First-principles data

formula & space group & functional & remark & result \\
\hline
Fe2GaN & P21 & DFT-PBEsol & another spin order may be lower & total magnetization per formula unit 1.88 Bohr magnetons \\
CrFeZnGa & P4mm & PBE+rVV10L & another spin order may be lower & total spin moment 4.87 μB per formula unit \\
tetragonal Co$_{9}$PtNi$_{2}$ & P4/mmm & r2SCAN+rVV10 & another spin order may be lower & magnetic moment 18.48 μB per formula unit \\
AuLi$_{3}$N$_{4}$ & #164 & DFT (r2SCAN) & - & net moment per formula unit 0.00 μB \\